We ran r2SCAN on IrAgTeO6 (space group #163) and found that its EFG tensor eigenvalue Vzz for Te is 7.81 ×10²¹ V/m², its ηQ(Te) is 0.00, its EFG tensor eigenvalue Vzz for O is -10.7 ×10²¹ V/m² and its ηQ(O) is 0.61.
When Ni4Sc3Ge2Si2 (space group #71) is calculated with r2SCAN, the EFG tensor eigenvalue Vzz for Ni is -3.19 ×10²¹ V/m², the ηQ(Ni) is 0.59, the abs(CQ) for Ni is 12.5 MHz, the max. NQR freq. (Ni) is 6.59 MHz, the EFG tensor eigenvalue Vzz for Ge is -5.93 ×10²¹ V/m² and the ηQ(Ge) is 0.69.
When SnZnCu2Te2Se2 (space group #5) is calculated with r2SCAN+rVV10, the EFG tensor eigenvalue Vzz for Se is 23.3 ×10²¹ V/m² and the ηQ(Se) is 0.48.
We ran r2SCAN on SnZn4Ca5 (space group #123) and found that its EFG tensor eigenvalue Vzz for Sn is -14.5 ×10²¹ V/m² and its ηQ(Sn) is 0.00.